Simulation summary

When hexagonal Pd$_2$Ge (+3% biaxial strain in the (0001) plane, other dimensions held) is calculated with DFT (PBEsol), the density of electronic states g(E) within roughly 0.2 eV on either side of the Fermi level is 0.259 states/eV per atom, the E$_{strained}$ − E$_{unstrained}$ is 30.44 meV atom⁻¹ and the mean biaxial stress (tension positive) is 10.10 GPa.
We ran r2SCAN meta-GGA on La2Pt4SnGe3 (space group P-4m2) and found that its calculated band gap is 0.00 eV.
We ran r2SCAN meta-GGA on K2TiF6 (space group P-3m1) and found that its mean onsite force constant of the potassium atoms is 34 N/m, its mean onsite force constant of the titanium atoms is 512 N/m and its mean onsite force constant of the fluorine atoms is 122 N/m.
When NaYC$_2$O$_6$ (space group C2/c) is calculated with r2SCAN meta-GGA, the average volume per atom is 12.2 Å³ per atom.
When a (20$\bar{2}$1)-oriented Co$_{12}$Ce$_2$P$_7$ surface (space group P$\bar{6}$) is calculated with r2SCAN meta-GGA, the γ$_{surf}$ is 1.85 J/m^2.
When BiSc$_2$NaO$_6$ (space group R3) is calculated with WC (remark: doubtful), the directionally averaged hole effective mass (harmonic mean) is 4.647 m_e.
When AgPmSrS$_3$ (space group P2$_1$/m) is calculated with HSE06 hybrid DFT (remark: 4f levels left out), the calculated minimum direct band gap is 1.92 eV.
When PtCs$_2$H$_4$ (space group I4/mmm) is calculated with HSE06 hybrid DFT, the average volume per atom is 24.7 Å³ per atom.
We ran r2SCAN+rVV10 with HSE06 band edges on Cd on Hg's site in Hg3CdS4 (space group Pmn21) (site 2a at 0 0.17 0, in the growth that favours it most) and found that its defect formation energy with E$_F$ halfway between the VBM and CBM is -0.09 eV.
We ran r2SCAN meta-GGA on Al$_2$Ga$_2$Yb (space group I4/mmm) and found that its size of the Al NMR quadrupolar coupling C$_Q$ is 4.17 MHz and its highest-frequency Al NQR line is 1.25 MHz.
We ran r2SCAN meta-GGA on Y4ZrSi (space group Pbcm) (remark: the magnetic order is undecided) and found that its magnetic moment is 0.00 μ_B/atom.
When La4As2SeS (space group Imma) is calculated with r2SCAN+rVV10, the spectral width of the hyperbolic regime is 0.00 eV and the mean imaginary dielectric constant ε₂ due to interband transitions at wavelengths of 800 to 2500 nm is 0.58.